With GFN1-xTB (tight binding), we obtain for Nb8Cu [I4/mmm] a V/N of 18.5 Å3/atom.
Calculations on a Ta (111) contact to antimonene monolayer with r2SCAN+rVV10 (remark: the sheet didn't stay whole) yield a work per unit area to rigidly separate the interface of 4.91 J/m^2, an interfacial spacing of 1.12 Å, a work function Φ of the contact of 3.94 eV and a vacuum level shift on adding the 2D layer of 0.668 eV.
Calculations on Cd1 F6 In1 V1 [C2] with r2SCAN+U yield a n(Cd 4d) per atom summed over filled states of 10, a Cd 4d-band center vs. VBM (occupied states) of -7.74 eV, a n(In 5s) per atom summed over filled states of 1.9, an In 5s-band center vs. VBM (occupied states) of -1.44 eV, a n(In 5p) per atom summed over filled states of 0.3 and an In 5p-band center vs. VBM (occupied states) of -4.95 eV.
With r2SCAN, we obtain for As4 La3 Ni4 [Immm] a lanthanum 5d density of states at the Fermi energy per eV per lanthanum atom of 0.51, a lanthanum 4f density of states at the Fermi energy per eV per lanthanum atom of 0.054, a nickel 3d density of states at the Fermi energy per eV per nickel atom of 0.51, an arsenic 4s density of states at the Fermi energy per eV per arsenic atom of 0.011 and an arsenic 4p density of states at the Fermi energy per eV per arsenic atom of 0.19.
Calculations on C20H15NO3 [P-1] with r2SCAN+rVV10 yield a calculated energy band gap of 2.14 eV.
Calculations on Se at the As position (SeAs) in As1 B2 P1 [P-4m2] with HSE06 (remark: further charges may be stable) yield a (0/+1) charge transition level above the VBM of 1.73 eV and a (0/+1) charge transition level below the CBM of 0.08 eV.
Calculations on Ba2 Br5 Cl1 In1 Tl1 [P1] (with the lattice vectors of Sr2TlInBr5Cl) with HSE06 yield a calculated min. direct gap of 4.080 eV.
With r2SCAN, we obtain for Mg2Zn3 [Fdd2] a bandwidth of hyperbolic dispersion of 0.00 eV and an average interband contribution to Im(ε) in the 800–2500 nm range of 89.